Calculations on monoclinic Rb$_2$Tl$_2$Te$_2$S in C2/m, no. 12 with r²SCAN+rVV10 yield a volume of the conventional unit cell of 534.5 Å³ and a number of formula units Z of 2.
With LDA, we obtain for monoclinic ZrW$_2$S$_5$Se in Cm, no. 8 a conventional cell volume (Z = 2) of 335.7 Å³ and a volume per atom of 18.65 Å³.
Calculations on orthorhombic ordered W$_{0.5}$Mo$_{0.5}$S$_2$ in Pmn2$_1$, no. 31 with PBE+D3(BJ) yield a unit cell volume of 211.4 Å³, a number of atoms in the cell of 12 and a volume per atom of 17.62 Å³.
Calculations on cubic TlF in Fm-3m, no. 225 with revPBE yield a unit cell volume (Z = 4) of 196.6 Å³ and a volume per atom of 24.57 Å³.